When ordered Zn₀.₅Hg₀.₅Se [P4̄m2, tetragonal] is calculated with r2SCAN, the effective mass of electrons is 0.05 m0.